Compound, Symmetry, Theory, Result
Li2SrGeSe4, I-42m, r2SCAN meta-GGA, ΔE(VB1–VB2) 0.39 eV
ordered GaSb₀.₂₅As₀.₇₅, "P4̄3m, cubic", r²SCAN+rVV10, bulk modulus −V(∂P/∂V) 68.9 GPa